Formula & Space group & Functional & Remark & Result \\
\hline
cubic Laves phase YCo2 & Fd-3m & mBEEF & - & net moment per formula unit 1.79 μB \\
As2 Fe2 Sr1 & #139 & HSE06+D3 & in its own antiferromagnetic order & total magnetization per formula unit 0.00 Bohr magnetons \\
Nb2 O7 Sn1 & #65 & r2SCAN+rVV10 & - & total magnetic moment 0.00 μB per formula unit \\
Cl2 Cr1 F1 & #12 & r2SCAN+rVV10 & the magnetic order is undecided & net magnetic moment 3.0 μB/formula unit \\
Co2 Fe1 Pd1 & #99 & LDA & another spin order may be lower & magnetic moment 6.38 μB per formula unit \\
Al8 Ce1 Pd2 & #12 & rVV10 & other calculations of this phase find no net moment & magnetic moment per formula unit 0.73 μB \\
Th2CP & R-3m & r2SCAN & - & net magnetic moment 0.00 μB per formula unit \\
Cu2 Te4 V1 Y1 & #10 & PBEsol+SOC & another spin order may be lower & magnetic moment per formula unit 2.17 μB \\